DFT results

Task: estimate the LDA result for CoNi₂In₃ in P4/mmm, tetragonal (remark: another spin order may be lower).
Answer: total magnetic moment per formula unit 0.5 μB